Computed values

With HSE06+D3, we obtain for Ga12PoS11 in P321 a cell volume per atom of 21.8 Å³/atom.
With HSE, we obtain for a neutral Mn-on-Ge antisite in Ba3MnGe2O8 in P-3m1 (28-atom cell, from the pure elements) (remark: doubtful: it includes the strain energy of another functional's geometry) a formation energy E_f of 1.95 eV.
With r²SCAN, we obtain for Ba3O9Ru2Sr in C2/c a 5p-projected electron count per Ba site in the occupied bands of 5.9, a barium 5p band centre (filled states only, valence band top at zero) of -11.56 eV, a 4d-projected electron count per Ru site in the occupied bands of 5.6, a ruthenium 4d band centre (filled states only, valence band top at zero) of -4.12 eV, a 2p-projected electron count per O site in the occupied bands of 5.1 and an oxygen 2p band centre (filled states only, valence band top at zero) of -2.60 eV.
With r²SCAN, we obtain for Ge2PbSr2 in Cmmm an average Bader charge of Sr of 1.35 e, an average Bader charge of Pb of -0.85 e and an average Bader charge of Ge of -0.92 e.
Calculations on BaPdGa3 in I4mm with AM05 yield a density of states N(E) averaged over approximately E_F ± 0.2 eV of 0.491 states/eV per atom.
Calculations on SnV3O9 in Cc with PBEsol+DMFT at 600 K yield a percentage of magnetic-ion-derived states at the poorer edge of the DMFT gap E_g, reported as 0 if E_g is zero or set by a wide band of 31 %.
With r²SCAN+rVV10, we obtain for a-TiO2–Y2O3 (78 mol% TiO2, 22 mol% Y2O3) (remark: a learned potential made the glass) a harmonic specific heat at 500 K of 0.681 kJ/(kg K) and a harmonic specific heat at 600 K of 0.705 kJ/(kg K).
With r²SCAN, we obtain for monoclinic copper(II) fluoride in P2_1/c a magnetic moment per atom of 0.00 μB per atom.